Calculated properties

DFT (PBEsol) run on U2SbN2 (space group I4/mmm, tetragonal) finished: volume of the conventional unit cell (Z = 2) = 176.4 Å³
hybrid DFT (HSE06) run on SrSn4Se4S (space group Immm) finished: unit-cell volume (20 atoms) = 549.4 Å³, volume per atom = 27.47 Å³
DFT (PBEsol) run on Na3Y3Se5S (space group Cm, monoclinic) finished: unit cell volume = 586.7 Å³, number of formula units Z = 2, volume per atom = 24.45 Å³
DFT (r2SCAN) run on ZrRhGe (space group Pnma, orthorhombic) finished: conventional cell volume = 200.6 Å³, number of formula units Z = 4, volume per atom = 16.72 Å³
DFT (r2SCAN) run on WN2 (space group P-6m2, hexagonal) finished: cell volume = 28.55 Å³, number of atoms in the cell = 3, volume per atom = 9.516 Å³
r2SCAN+rVV10 run on Hg8Cd3PtTe8S4 (space group Cm, monoclinic) finished: conventional cell volume = 1462 Å³, number of atoms in the cell = 48
r2SCAN+D4 run on CuF2 (space group Pna21) finished: unit cell volume = 134.6 Å³, number of formula units Z = 4, volume per atom = 11.22 Å³
PBEsol+D3(BJ) run on In4AlSb5 (space group Imm2, orthorhombic) finished: unit cell volume = 656.1 Å³, number of formula units Z = 2
BEEF-vdW run on TaAl6 (space group C2/m, monoclinic) finished: cell volume (14 atoms) = 232.2 Å³
DFT (PBE) run on LiAu2CuSe2 (space group P-6m2, hexagonal) finished: unit cell volume (6 atoms) = 104.3 Å³, volume per atom = 17.38 Å³
DFT (PBEsol) run on Ta3AgAu (space group I4mm) finished: unit cell volume = 171.8 Å³, number of formula units Z = 2, volume per atom = 17.18 Å³
DFT (r2SCAN) run on Zr6MnFeCo9ZnSn6 (space group P1, triclinic) finished: volume of the conventional unit cell (24 atoms) = 408.0 Å³
DFT (PBE) run on Ti (space group Im-3m, cubic) finished: unit cell volume (2 atoms) = 34.47 Å³
DFT (r2SCAN) run on Ti5TaIr2 (space group P-4m2, tetragonal) finished: unit-cell volume = 126.7 Å³, number of atoms in the cell = 8, volume per atom = 15.84 Å³
PET-MAD-S 1.6+D3(BJ) (machine-learned potential) run on ScAgSe2 (space group P-3m1, trigonal) finished: conventional cell volume = 85.83 Å³, number of atoms in the cell = 4, volume per atom = 21.46 Å³
PET-MAD-S 1.6 (machine-learned potential) run on Sr2Zn3GaSn4 (space group P-4m2, tetragonal) finished: unit-cell volume = 248.0 Å³, number of formula units Z = 1
GFN1-xTB (tight binding) run on InGaAl2P4 (space group P-4m2) finished: cell volume V (8 atoms) = 181.8 Å³
r2SCAN+D3(BJ) run on AsSb (space group Fm-3m) finished: volume of the conventional unit cell (Z = 4) = 191.4 Å³
AM05 run on perovskite RbMnF3 (space group Pm-3m, cubic) finished: unit cell volume (Z = 1) = 76.05 Å³
OFR2 run on ZnZr2Ti (space group P4/mmm) finished: cell volume V = 76.43 Å³, number of formula units Z = 1
DFT (PBE) run on trigonal Cs3Sb2Br9 finished: unit cell volume (14 atoms) = 571.1 Å³
r2SCAN+D3 run on awaruite (FeNi3) finished: unit cell volume (4 atoms) = 42.76 Å³
r2SCAN+rVV10 run on K2TeO3 (space group P-3, trigonal) finished: cell volume V (Z = 2) = 234.2 Å³
DFT (r2SCAN) run on KNaTiO3 (space group C2/c) finished: cell volume V = 341.8 Å³, number of formula units Z = 4
DFT (PBEsol) run on Cs3Rb2AuBi2 (space group R-3m) finished: cell volume V (hexagonal axes) = 1046 Å³, number of atoms in the cell = 24, volume per atom = 43.58 Å³
r2SCAN+rVV10 run on Ba6Ga2TeO12 (space group Fmmm, orthorhombic) finished: unit-cell volume (84 atoms) = 1310 Å³, volume per atom = 15.59 Å³
DFT (r2SCAN) run on PrMg2Cu9 (space group P63/mmc) finished: unit cell volume = 350.4 Å³, number of atoms in the cell = 24
DFT (r2SCAN) run on Sc2AuAs (space group Cmcm, orthorhombic) finished: unit cell volume = 329.8 Å³, number of atoms in the cell = 16
r2SCAN+rVV10 run on Cu2MgGeSe4 (space group Pc) finished: cell volume V (16 atoms) = 357.6 Å³
PET-OMat-S (machine-learned potential) run on La4CoNi3O10 (space group P-1, triclinic) finished: conventional cell volume = 236.4 Å³, number of formula units Z = 1, volume per atom = 13.13 Å³
DFT (r2SCAN) run on RbScOsO6 (space group P312, trigonal) finished: volume of the unit cell = 151.7 Å³, number of atoms in the cell = 9
DFT (r2SCAN) run on KLaTi2O6 (space group Cmcm) finished: unit cell volume = 512.8 Å³, number of atoms in the cell = 40